Simulation summary

Task: estimate the PBEsol result for Cs2CaZn2S4 in C2/m.
Answer: compression modulus 32 GPa

Task: estimate the r2SCAN result for LaNiPt2Al4 in R-3m.
Answer: compression modulus 111 GPa

Task: estimate the r2SCAN result for beta-OsP4.
Answer: compression modulus 173 GPa

Task: estimate the r2SCAN result for YFe6Ga6 in Immm.
Answer: compression modulus 127 GPa

Q: What does vdW-DF3-opt2 give for cubic BAs in F-43m?
A: The compression modulus is 134 GPa.
Experiment gives BAs (F-43m) a bulk modulus of 142 GPa (cubic, single crystal).

Task: estimate the r2SCAN result for Zr2NiGe in P2_1/m.
Answer: compression modulus 140 GPa

Task: estimate the r2SCAN result for HfMgTi2Bi2 in I4mm.
Answer: compression modulus 78 GPa

Q: What does PBEsol give for YSc4In2N7 in C2/m?
A: The compression modulus is 191 GPa.

Task: estimate the r2SCAN result for MgSi16O32 in P2/m.
Answer: compression modulus 20 GPa

Q: What does r2SCAN give for NbMnSi in Pnma?
A: The compression modulus is 185 GPa.

Task: estimate the r2SCAN result for Ti4TaMo in C2/m.
Answer: compression modulus 141 GPa

Task: estimate the r2SCAN+rVV10 result for SrCa2Sn3Te6 in C2/m.
Answer: compression modulus 42 GPa

Task: estimate the r2SCAN result for Sc5Si6 in Cmmm.
Answer: compression modulus 106 GPa

Task: estimate the r2SCAN+U result for orthorhombic FeGaO3.
Answer: compression modulus 193 GPa
Experiment gives it a bulk modulus of 226 GPa (Pc2_1n).

Q: What does r2SCAN+U give for Mg3MnO4 in I4/mmm?
A: The compression modulus is 163 GPa.

Task: estimate the r2SCAN+rVV10 result for Ba2Ca2P3 in C2/m.
Answer: compression modulus 41 GPa

Q: What does r2SCAN give for MnPd2Zn in Pmmm?
A: The compression modulus is 151 GPa.

Q: What does r2SCAN give for BaPbSi2O6 in Cmcm?
A: The compression modulus is 68 GPa.

Task: estimate the r2SCAN result for Na3AlAs2 in Ibam.
Answer: compression modulus 25 GPa

Task: estimate the r2SCAN result for TaRh4In3 in P4/mmm.
Answer: compression modulus 171 GPa

Task: estimate the PBEsol result for Pd8AgAu in P2/m.
Answer: compression modulus 192 GPa

Q: What does r2SCAN+rVV10 give for C6H6CeNO8S in P-1?
A: The compression modulus is 41 GPa.

Q: What does r2SCAN give for ScNi4Zn8 in I4/mmm?
A: The compression modulus is 129 GPa.

Task: estimate the HSE06 result for Ta2W4C3N3 in P3m1.
Answer: compression modulus 394 GPa

Task: estimate the Stillinger-Weber (force field) result for Hg6S4SeTe in P3m1.
Answer: compression modulus 60 GPa

Task: estimate the r2SCAN result for Sc2Ir2Al in Immm.
Answer: compression modulus 154 GPa

Q: What does r2SCAN+rVV10 give for Nb3TeCl7 in P-3m1?
A: The compression modulus is 31 GPa.

Q: What does r2SCAN give for TiCrMnAl in F-43m?
A: The compression modulus is 140 GPa.

Task: estimate the r2SCAN+rVV10 result for AuInTe2 in P-4m2.
Answer: compression modulus 50 GPa

Task: estimate the PET-OMAD-S (machine-learned potential) result for Ca2Mg4Te3S3 in C2/m.
Answer: compression modulus 41 GPa

Task: estimate the SevenNet-l3i5 (machine-learned potential) result for Cr5Al in Cmmm.
Answer: compression modulus 191 GPa

Q: What does r2SCAN+rVV10 give for C13H13FN2OS in P-1?
A: The compression modulus is 10 GPa.